Q: What does DFT (PBEsol) give for InAl2GaAs2Sb2 (Cm)?
A: The volume of the conventional unit cell (16 atoms) is 433.1 Å³.

Q: What does r2SCAN meta-GGA give for hexagonal GeSi (P63/mmc)?
A: The volume of the conventional unit cell is 71.39 Å³ and the number of formula units Z is 2.